r²SCAN+rVV10 run on hexagonal CsNdS2 (P63/mmc) finished: effective mass of electrons = 0.53 m₀
r2SCAN run on SrCa2Mg2 (P4/mbm) finished: plasma energy ħω_p = 3.36 eV, r.m.s. Fermi speed = 4.25 ×10⁵ m/s, ρλ = 21.2 ×10⁻¹⁶ Ω m², ħω_p,min = 2.98 eV, maximum plasma frequency = 4.03 eV, ρλ product along the best axis = 15.7 ×10⁻¹⁶ Ω m²
MACE-MPA-0 (machine-learned potential) run on orthorhombic AgHf4Pd (Cmmm) finished: lowest zone-center optical phonon frequency (negative if imaginary) = 67.36 cm-1
r2SCAN run on Y6GaSe2S3 (C2/m) finished: EFG Vzz (Ga) = 0.52 ×10²¹ V/m², Ga quadrupolar asymmetry parameter ηQ = 0.51, Ga quadrupolar coupling magnitude = 2.15 MHz, position of the highest-frequency peak in the gallium NQR spectrum = 1.12 MHz, EFG Vzz (Se) = 2.21 ×10²¹ V/m², Se quadrupolar asymmetry parameter ηQ = 0.09